## Y12Fe6Sb (Im-3)
r²SCAN+SOC results
orbital moments (spins along a, Y): -0.003 μB
orbital moments (spins along a, Fe): 0.040 μB

## Pt9FeTi2 (P4/mmm)
r²SCAN+SOC results
orbital moments (spins along a, Ti): 0.000 μB
orbital moments (spins along c, Ti): -0.004 μB

## Ga3Fe4V (Fmmm)
r²SCAN+SOC results
orbital moments (spins along c, Fe): 0.049 μB

## VCr2Pd9 (P4/mmm)
r²SCAN+SOC results
orbital moments (spins along c, V): -0.007 μB

## Hf5MnSn2 (I4/mcm)
r²SCAN+SOC results
orbital moments (spins along c, Mn): -0.031 μB
orbital moments (spins along a, Mn): -0.032 μB

## AlCo3Sc2 (P63/mmc)
r²SCAN+SOC results
orbital moments (spins along c, Co): 0.070 μB
orbital moments (spins along a, Co): 0.067 μB

## GaNiCoCr (F-43m)
r²SCAN+SOC results
orbital moments (spins along a, Cr): -0.017 μB
orbital moments (spins along a, Co): 0.030 μB
orbital moments (spins along a, Ni): 0.019 μB

## half-Heusler BiPdGd
r²SCAN+SOC results
orbital moments (spins along [1 −1 1], Pd): 0.005 μB
orbital moments (spins along [110], Pd): 0.002 μB

## SrFeRhSi2 (I-4m2)
r²SCAN+SOC results
orbital moments (spins along b, Fe): 0.066 μB

## VMg3O4 (Pm-3m)
r²SCAN+SOC results
orbital moments (spins along a, V): -0.022 μB

## ZnCoFeNb (F-43m)
r²SCAN+SOC results
orbital moments (spins along c, Fe): 0.050 μB
orbital moments (spins along c, Co): 0.061 μB
orbital moments (spins along a, Co): 0.055 μB

## TiVMnCo (F-43m)
r²SCAN+SOC results
orbital moments (spins along a, Ti): -0.005 μB
orbital moments (spins along a, Mn): 0.005 μB
orbital moments (spins along a, Co): 0.036 μB